First-principles data

Within r²SCAN+rVV10, a film of Ru(0001) [P6_3/mmc] on Sr3P2O8(0001) [R-3m] is found to have a shortest film–substrate distance of 2.86 Å and an interfacial dipole of 2.81 eV. Se vacancy in Ba3InSe4Br (I4/mcm) was studied in DD-RSH-CAM, where its trap level E_t − E_v (0/2+) equals 1.78 eV and its trap depth E_c − E_t (0/2+) equals 1.95 eV. amorphous Si20Te80 was studied in r²SCAN+rVV10 (remark: a learned potential made the glass), where its specific heat capacity in the harmonic approximation at 500 K equals 0.227 J/g·K and its specific heat capacity in the harmonic approximation at 600 K equals 0.228 J/g·K. Within r²SCAN+rVV10, AgPdTe4 (P2/m, monoclinic) is found to have a Te 5p orbital occupancy per atom of 4.2 and a band center ε_5p − E_F of occupied Te states of -3.28 eV. TiAu2Zn (Fm-3m) was studied in WC (remark: doubtful: it includes the strain energy of another functional's geometry), where its formation energy equals -0.38 eV atom⁻¹. Within r²SCAN+U, Sr2BiNiO6 (P21/c) is found to have a Ni spin moment magnitude (with SOC) of 1.12 μB and a net spin moment with SOC of 1.00 μB per formula unit. primitive tetragonal ErRh4B4 was studied in r2SCAN meta-GGA, where its interband part of Im ε(ω) at a photon energy of 0.5 eV equals 52, its interband part of Im ε(ω) at a photon energy of 0.75 eV equals 40, its interband part of Im ε(ω) at a photon energy of 1 eV equals 24, its interband part of Im ε(ω) at a photon energy of 1.25 eV equals 26, its interband part of Im ε(ω) at a photon energy of 1.5 eV equals 27 and its interband part of Im ε(ω) at a photon energy of 2 eV equals 19. Within r2SCAN meta-GGA, La2RuPt3Si4 (P-4m2, tetragonal) is found to have a partial DOS of La 5d states at E_F per eV and La atom of 0.53, a partial DOS of La 4f states at E_F per eV and La atom of 0.060, a partial DOS of Ru 4d states at E_F per eV and Ru atom of 0.41, a partial DOS of Pt 5d states at E_F per eV and Pt atom of 0.13 and a partial DOS of Si 3p states at E_F per eV and Si atom of 0.23. Nb6GaSb (Pm-3, cubic) was studied in r2SCAN meta-GGA, where its bulk elastic modulus equals 175 GPa. Within r2SCAN meta-GGA, LuNbO4 (Pban, orthorhombic) is found to have a lowest zone-center optical phonon frequency (negative if imaginary) of 88.54 cm⁻¹. Ba9Ca3La4Fe8O30 (P1) was studied in r²SCAN+U, where its formation energy equals -2.77 eV atom⁻¹. Within HSE06 hybrid DFT, the Fe3As (0001) surface (P6_3/mmc, hexagonal) (8.4 Å film) is found to have an average DOS within approximately ±0.2 eV of the Fermi level of 0.264 states/eV per atom, an electron spin polarization in an energy window around E_F of -14.82 % and a highest spin magnetic moment among all atomic sites of 3.239 μB. Within r2SCAN meta-GGA, NaMg2InF8 (Cmmm, orthorhombic) is found to have an energy separation ΔE to the next valence band of 0.00 eV. Within r2SCAN meta-GGA, Fe4Pd3Pt2 (C2/m, monoclinic) is found to have a magnetization of 1.34 T and a spin polarization of the density of states at the Fermi level of -68 %. The random-alloy phase of Cu2HgSiSe3.583S0.417 (Pmn2_1, orthorhombic) was studied in HSE06 hybrid DFT, where its calculated energy gap equals 1.11 eV. Within r²SCAN+rVV10, ZrP2Se6 (R3, rhombohedral) is found to have a highest phonon frequency ω_max of 500 cm⁻¹, an average phonon frequency ⟨ω⟩ of 193 cm⁻¹, a Debye characteristic temperature from the first moment of the phonon spectrum of 371 K, a largest gap in the phonon spectrum of 116 cm⁻¹, a zero-point energy (ZPE) of 35.9 meV/atom and a c_v at 298 K of 0.324 J/g·K. Within r²SCAN+D3(BJ), a neutral S antisite on the In site (SIn) (site 3 of 4) in In4Ga4SSe7 (Cm, monoclinic) (48-atom cell) is found to have an average outward displacement of the defect's nearest neighbors of -0.043 Å and a maximum displacement of a host atom from its unrelaxed position of 0.682 Å. Within r²SCAN+rVV10, Te substituting for Ca (Te(Ca)) (site 2 of 2) in Ca3V2O8 (C2/m, monoclinic) (1 in 12) (remark: doubtful: differences from other cells or methods may come from unequal k-meshes, smearings or other settings) is found to have a highest spin magnetic moment among all atomic sites of 0.386 μB. the B2 AuZn (111) surface (outermost layer a half layer of Zn, subsurface Au) was studied in r2SCAN meta-GGA, where its displacement of surface zinc atoms away from the middle of the slab equals -0.34 Å. Mg6Sb2PN (Fm-3m) was studied in r2SCAN meta-GGA, where its electron effective mass equals 0.26 m0. Mg2In2S2Se3 (P-3m1) was studied in r²SCAN+D3(BJ), where its electron effective mass equals 0.17 m0. Experiment gives As2Se3 (amorphous) a shear modulus of 7 GPa. Experiment gives As2Se3 (amorphous, glass) a Young's modulus of 18.3 GPa. Within r²SCAN+rVV10, As2Se3 (C2/m) is found to have a shear modulus of elasticity of 20 GPa and a Young modulus of 49 GPa. Within r2SCAN meta-GGA, Ti4BiSb (Cmmm, orthorhombic) is found to have a nearest-neighbour spacing d(Ti–Ti) of 2.90 Å, a shortest Ti–Bi bond length of 2.92 Å and a shortest Ti–Sb bond length of 2.92 Å. Within r2SCAN meta-GGA, Sc4Rh2PdAu (R-3m, rhombohedral) is found to have a DOS at the Fermi level (SOC included) of 0.56 per eV per atom. Ni on Be's site in Ag2BeSiSe4 (I-4) was studied in DD-RSH-CAM, where its trap level E_t − E_v (-/0) equals 2.84 eV and its trap depth E_c − E_t (-/0) equals 0.06 eV. Within r2SCAN meta-GGA, MgHgZn2S4 (I-42m, tetragonal) (at 300 K) is found to have a wavenumber below which vibrational modes carry 50% of the heat current of 26 cm⁻¹ and a wavenumber below which vibrational modes carry 90% of the heat current of 123 cm⁻¹. Within r2SCAN meta-GGA, BaReH9 (P6_3/mmc, hexagonal) is found to have an atomic volume of 10.3 Å^3/atom. A pair made of Ge substituting for Si and Ti substituting for Si (GeSi–TiSi) in beta-Si3N4 was studied in r2SCAN meta-GGA, where its metastable trap level E_t − E_v (2-/-) equals 4.54 eV. CuPtO2 (Pmna, orthorhombic) was studied in r2SCAN meta-GGA, where its stiffness matrix element C11 equals 370 GPa, its stiffness matrix element C12 equals 158 GPa, its stiffness matrix element C13 equals 164 GPa, its stiffness matrix element C22 equals 201 GPa, its stiffness matrix element C23 equals 150 GPa and its stiffness matrix element C33 equals 201 GPa. PbZn(SO4)2 (R-3) was studied in r2SCAN meta-GGA, where its calculated smallest direct gap equals 5.12 eV and its calculated band gap with SOC equals 4.17 eV. the CuPt-ordered Ga2AsP (01-18) surface (outermost layer Ga2AsP, subsurface Ga2AsP, from the bulk band edges) was studied in HSE06 hybrid DFT, where its surface ionization potential equals 5.40 eV. A pair made of Al substituting for Ga and Ti substituting for Ga (AlGa–TiGa) in monoclinic Ga2O3 was studied in HSE06 hybrid DFT, where its binding energy E_b (Al(Ga)^{0} + Ti(Ga)^{+} → (Al(Ga)-Ti(Ga))^{+}, positive = bound) equals 0.01 eV and its binding energy E_b (Al(Ga)^{0} + Ti(Ga)^{0} → (Al(Ga)-Ti(Ga))^{0}, positive = bound) equals 0.03 eV.